Computed values

Calculations on FeNb4C2S4 (P2/m, No. 10) with r2SCAN yield an electric field gradient Vzz at Fe of -5.02 ×10²¹ V/m² and an asymmetry parameter of the electric field gradient at Fe of 0.11.
Calculations on In vacancy in AgCuIn2S4 (I-42m) with r2SCAN with HSE06 band edges yield a number of unpaired electrons in the +2 charge state of 1, a number of unpaired electrons in the +1 charge state of 0.00, a number of unpaired electrons in the -1 charge state of 2 and a number of unpaired electrons in the -3 charge state of 0.00.
With r2SCAN, we obtain for Na2Cu2ZrS4 (C2/m, No. 12) an energy spacing of the two uppermost valence bands of 0.37 eV.
Calculations on YPtZn2Ga (Imm2, No. 44) with r2SCAN yield a volume-normalised absorption cross-section of a small spherical particle in water over 400–700 nm of 20 μm²/μm³ and a volume-normalised absorption cross-section of a small spherical particle in water over 700–1350 nm of 4.1 μm²/μm³.
Calculations on MnTe (F-43m) (-1.5% biaxial strain in the (111) plane) with LDA yield a strain energy of 2.303 meV/atom and a mean in-plane stress (negative in compression) of -0.772 GPa.
Calculations on Ba3EuIr2O9 (C2/c, No. 15) with r2SCAN yield a computed E_gap of 0.00 eV.
With r2SCAN+rVV10 and r2SCAN, we obtain for In2S3 (P61) a maximum squared thickness-shear coupling factor of 1.4 %, a highest e31,f under substrate clamping of 0.18 C/m² and a maximum thin-film energy harvesting figure of merit of 0.36 GPa.
With vdW-DF3-opt1, we obtain for VCoGe (P63/mmc, No. 194) ((0001)-plane biaxial strain: -2.4%) a strain energy of 19.69 meV/atom and a mean in-plane stress (negative in compression) of -10.81 GPa.
Calculations on electrons in Sr2Cu2ZrS5 (C2/m) with HSE06 with spin–orbit coupling yield a peak relaxation-time-normalized power factor at 300 K of 5.4 ×10¹⁰ W/(m K² s), a peak relaxation-time-normalized power factor at 600 K of 16 ×10¹⁰ W/(m K² s) and a peak relaxation-time-normalized power factor at 900 K of 24 ×10¹⁰ W/(m K² s).
With r2SCAN, we obtain for a (100)-oriented surface of CaSnN2 (Pna21, No. 33) a surface energy per unit area of 1.26 J m⁻².
Calculations on Ga7Te10 (R32) with r2SCAN+rVV10 yield an occupied Te 5p band center relative to the valence band maximum of -2.63 eV.
With r2SCAN+rVV10, we obtain for double perovskite Cs2NaHoCl6 an electron band mass of 1.50 mₑ.
With MACE-MPA-0 (machine-learned potential), we obtain for Mn2Co3RuSn2 (Fmmm, No. 69) a bulk modulus of 182 GPa.
Calculations on Ni2P5O15 (P2/c) (at 300 K) with r2SCAN+U (remark: metallic, and in good metals electrons carry most of the heat; the lattice part leaves out scattering by electrons, so may be too high) yield an a-axis lattice thermal conductivity of 2.0 W m-1 K-1, a κL along b of 1.3 W m-1 K-1 and a κph ∥ c of 1.9 W m-1 K-1.
Calculations on Cs2CuF5 (P4/mmm) with r2SCAN yield a hull distance of 0.0 meV/atom, a cohesive energy of 3.65 eV/atom and a ρ of 4.16 g/cm3.
Calculations on Na3LuCl6 (R-3, No. 148) with PET-OMAD-S (machine-learned potential) yield an E_f of -1.89 eV/atom.
With r2SCAN+rVV10, we obtain for As2SeS2 (P21/c) a u_rms(S) along a at 298 K of 0.169 Å, a r.m.s. amplitude of vibration of sulfur parallel to the b axis at 298 K of 0.125 Å and a root-mean-square displacement of sulfur along the c axis at 298 K of 0.114 Å.
Calculations on AgSb4Te7 (P-3m1, No. 164) with r2SCAN+rVV10 yield an electric field gradient Vzz at Ag of 0.37 ×10²¹ V/m² and an asymmetry parameter of the electric field gradient at Ag of 0.00.
With r2SCAN+rVV10 with HSE06 band edges, we obtain for a vacancy on the Se sublattice (VSe) in As2Te2Se (R-3m, No. 166) (remark: further charges may be stable) an E(2+/0) - E_VBM of 0.55 eV and an E_CBM - E(2+/0) of 0.27 eV.
Calculations on SrNbRuAs2 (I-4m2) with r2SCAN yield a wavelength at the reflectance minimum of 560 nm and a reflectance at the dip of 37 %.
Calculations on NaBi2MnO6 (R3) with r2SCAN+U yield an electron band mass of 4.10 mₑ.
Calculations on Fe10CoPd (C2/m) (+1% uniaxial strain along [010]) with PBEsol+DMFT yield a computed E_gap of 0.00 eV.
Calculations on Ba5CrN5 (C2/m, No. 12) with r2SCAN+rVV10 yield a u_rms(Ba) along a at 298 K of 0.096 Å, a r.m.s. amplitude of vibration of barium parallel to the b axis at 298 K of 0.101 Å, a root-mean-square displacement of barium along the c axis at 298 K of 0.105 Å, a u_rms(Cr) along a at 298 K of 0.076 Å, a r.m.s. amplitude of vibration of chromium parallel to the b axis at 298 K of 0.075 Å and a root-mean-square displacement of chromium along the c axis at 298 K of 0.098 Å.
With r2SCAN with HSE06 band edges, we obtain for a vacancy on the Sr sublattice (VSr) in Sr2CoTaO6 (Fm-3m, No. 225) (remark: further charges may be stable) an emission bandwidth at 300 K for electron capture by a center of charge -1 of 0.55 eV.
Calculations on AgAlSiTe4 (I-4, No. 82) with HSE06 yield a computed E_gap of 1.79 eV.
Calculations on NdPaN2Se (I4mm, No. 107) with r2SCAN yield a me* in the ab plane of 3.1 mₑ and an electron effective mass along c of 0.88 mₑ.
With r2SCAN with HSE06 band edges, we obtain for substitutional Cr on the Zn site (CrZn) in defect chalcopyrite zinc thiogallate (under the most favorable growth conditions for the defect) a formation energy E_f of the defect with charge +3 for a Fermi level at the top of the valence band of 0.10 eV, a formation energy E_f of the defect with charge +2 for a Fermi level at the top of the valence band of -0.73 eV, a formation energy E_f of the defect with charge +1 for a Fermi level at the top of the valence band of -0.33 eV, a formation energy E_f of the defect with charge 0 for a Fermi level at the top of the valence band of 0.96 eV and a formation energy E_f of the defect with charge -1 for a Fermi level at the top of the valence band of 3.53 eV.
With r2SCAN, we obtain for Pt2AuGe4 (C2/m, No. 12) an absorptive part of the interband relative permittivity at 3 eV of 16 and an absorptive part of the interband relative permittivity at 5 eV of 6.9.
With r2SCAN+rVV10, we obtain for CdIn4As4Se (R3m, No. 160) (at a temperature of 600 K) a 50% quantile of the κL-weighted phonon frequency distribution for a 100 nm grain size of 48 cm^-1 and a 90% quantile of the κL-weighted phonon frequency distribution for a 100 nm grain size of 103 cm^-1.
With HSEsol, we obtain for a (001)-oriented surface of BaSiSe3 (C2/m, No. 12) (21.3 Å thick layer) (remark: doubtful: it includes the strain energy of another functional's geometry) a surface energy per unit area of 0.15 J m⁻².
Calculations on Ag2Ga2TeS3 (C2) with r2SCAN yield a NLO coefficient d_powder of 31.6 pm/V, a largest second-harmonic generation d coefficient for all-parallel polarisations of 55.8 pm/V and a Miller's delta of 0.140 pm/V.
Calculations on LaB2O4F (Pbca) with r2SCAN yield a u_rms(O) along a at 298 K of 0.149 Å, a r.m.s. amplitude of vibration of oxygen parallel to the b axis at 298 K of 0.088 Å, a root-mean-square displacement of oxygen along the c axis at 298 K of 0.086 Å, a u_rms(F) along a at 298 K of 0.093 Å, a r.m.s. amplitude of vibration of fluorine parallel to the b axis at 298 K of 0.121 Å and a root-mean-square displacement of fluorine along the c axis at 298 K of 0.130 Å.